DFT results

Within Boltzmann equation in r²SCAN, Rb2Ba(CO3)2 in No. 166 is found to have a mean fractional phonon linewidth ⟨Γ/ω⟩ at T = 300 K from r²SCAN of 23.8 %. Within Boltzmann equation in r²SCAN, Cu2CdSnTe2Se2 in No. 5 (temperature: 300) is found to have a mean fractional phonon linewidth ⟨Γ/ω⟩ at T = 300 K from r²SCAN of 2.8 % and an off-diagonal share of κ_lat at 300 K with the r2SCAN meta-GGA of 2.10 %.